Formula & Symmetry & System & Functional & Remark & Result \\
\hline
orthorhombic Ge$_3$Ni$_2$Sr$_3$ & Cmcm & - & DFT (r2SCAN) & - & Re(ε) at 633 nm -1.6; imaginary relative permittivity (2nk) at 633 nm 11 \\
tetragonal CaPt$_2$Ti$_2$ & I4/mmm & - & DFT (r2SCAN) & - & formation energy -0.9 eV per atom \\
cubic AsPtZn & F-43m & - & DFT (r2SCAN) & - & mass density 10.53 g cm⁻³; avg. NN distance r$_{NN}$ 2.580 angstrom; a-axis length 5.959 angstrom; avg. NN distance at the Zn site (4 neighbors) 2.580 angstrom \\
HfPdNiAl & P-6m2 & (11-20) surface, 8.3 Å film & DFT (r2SCAN) & - & theoretical band gap 0.0 eV \\
monoclinic P$_2$Sc$_6$SeTe$_3$ & C2/m & - & DFT (r2SCAN) & - & DOS at the Fermi level (SOC included) 0.40 per eV per atom \\
monoclinic C$_8$H$_{12}$Br$_4$ & P2$_1$/c & - & r²SCAN+rVV10 shifted to the HSE06 gap & - & refractive index along the b axis at 589 nm 1.73; refractive index for 589 nm light polarised at an angle of 24° to the a-axis 1.78; RI at 589 nm (52° from the c axis) 1.81 \\
tetragonal HgMn$_4$Te$_4$ & I4/mmm & - & hybrid DFT (HSE06) & - & net spin moment 0.0 μB/atom \\
triclinic CuKS$_4$U & P-1 & - & DFT (r2SCAN) & - & minimum S–S interatomic distance 2.16 angstrom; distance between the nearest copper and sulfur atoms 2.21 angstrom; distance between the nearest uranium and sulfur atoms 2.54 angstrom; distance between the nearest potassium and sulfur atoms 3.06 angstrom \\
triclinic F$_5$NiPd & P-1 & - & r²SCAN+U shifted to the HSE06 gap & - & theoretical absorption onset relative to the band gap 0.25 eV; direct absorption onset at α = 10 μm⁻¹ 2.89 eV; direct-transition absorption coefficient α(589 nm) 0.00 per μm; ideal solar cell efficiency for a 0.5 μm thick absorber with direct absorption only 5.3 % \\
Mg4IrPtAl2 & P-6m2 & at 2 GPa & DFT (r2SCAN) & - & relative change in volume ΔV/V$_0$ -1.947 % \\
Zr$_{0.25}$Ta$_{0.75}$Ir$_3$ & Pm-3m & random substitutional alloy & DFT (r2SCAN) & - & V/N 15 A^3/atom \\
Ba2CaB6O12 & R-3c & - & DFT (r2SCAN) & - & energy offset between the first and second valence bands 0.00 eV \\
monoclinic Ba$_2$N$_3$Ta & C2/c & - & DFT (r2SCAN) & - & Ba RMS displacement per axis at 0 K 0.039 angstrom; Ta RMS displacement per axis at 0 K 0.029 angstrom; N RMS displacement per axis at 0 K 0.064 angstrom \\
Mo3Mn8Ru & P3m1 & - & DFT (r2SCAN) & - & free-carrier plasma frequency 1.44 eV; root mean square (RMS) electron velocity on the Fermi surface 1.07 ×10⁵ m/s; product of resistivity and mean free path 28.6 ×10⁻¹⁶ Ω m²; lowest plasma frequency ω$_p$ 1.19 eV; largest principal value of ω$_p$ 1.54 eV; product of resistivity and electron mean free path along the most favourable axis 25.0 ×10⁻¹⁶ Ω m² \\
hexagonal Co$_{12}$P$_7$Pr$_2$ & P-6 & - & DFT (r2SCAN) & metallic, and in good metals electrons carry most of the heat & B/G ratio 1.81; longitudinal sound velocity v$_L$ 6.48 km s⁻¹; transverse sound velocity 3.65 km s⁻¹; Debye-averaged speed of sound 4.06 km s⁻¹; Θ$_D$ 523 K; minimum lattice thermal conductivity 1.4 W/(m K) \\
rhombohedral Ag$_6$F$_{12}$Si & R-3 & - & DFT (r2SCAN) & - & electron occupation of the 4d subshell per silver atom 9.7; centroid of the occupied Ag 4d PDOS (E$_F$ = 0) -1.76 eV; electron occupation of the 3p subshell per silicon atom 0.6; centroid of the occupied Si 3p PDOS (E$_F$ = 0) -6.84 eV; electron occupation of the 2p subshell per fluorine atom 5.7; centroid of the occupied F 2p PDOS (E$_F$ = 0) -4.51 eV \\
tetragonal InMnPt$_6$ & P4/mmm & - & DFT (r2SCAN) & metallic, and in good metals electrons carry most of the heat & B/G ratio 3.13; longitudinal sound velocity v$_L$ 4.21 km s⁻¹; transverse sound velocity 1.99 km s⁻¹; Debye-averaged speed of sound 2.24 km s⁻¹; Θ$_D$ 267 K; minimum lattice thermal conductivity 0.73 W/(m K) \\
Na2CdSnS4 & I-4 & - & GW (G₀W₀@r²SCAN) & - & theoretical min. direct gap 3.60 eV; VBM quasiparticle weight Z 0.76; quasiparticle residue at the bottom of the conduction band 0.81; theoretical E$_g$^SOC 3.59 eV; theoretical minimum direct band gap with spin-orbit coupling 3.59 eV \\
orthorhombic AsBePSn & I2$_1$2$_1$2$_1$ & point defect $\mathrm{Li_{Be}}$ & r²SCAN with HSE06 band edges & - & (0/-) CTL above the VBM 0.03 eV; (0/-) CTL below the CBM 1.35 eV \\
tetragonal Al$_2$TaZn & I-4m2 & - & WC & - & theoretical band gap 0.0 eV \\
LiCoP$_3$O$_9$ & P2$_1$2$_1$2$_1$, orthorhombic & - & r²SCAN+U & - & mean Bader charge on lithium atoms 0.92 e; mean Bader charge on cobalt atoms 1.52 e; mean Bader charge on phosphorus atoms 3.88 e; mean Bader charge on oxygen atoms -1.56 e \\
orthorhombic O$_6$WY$_2$ & P2$_1$2$_1$2$_1$ & point defect $\mathrm{Mg_{Y}}$, Wyck. 4a, frac. coords. 0.02 0.1 0.47, most defect-favoring growth limit & r²SCAN with HSE06 band edges & - & formation energy at the VBM for charge state +1 1.11 eV; formation energy at the VBM for charge state 0 1.97 eV; formation energy at the VBM for charge state -1 3.30 eV \\
tetragonal AgGaMg$_2$S$_4$ & I-42m & - & DFT (r2SCAN) & - & hole effective mass in the ab plane 2.3 m_0; m$_h$* along c 6.1 m_0 \\
tetragonal GaThZn$_3$ & I4mm & - & DFT (r2SCAN) & - & V/N 19 A^3/atom \\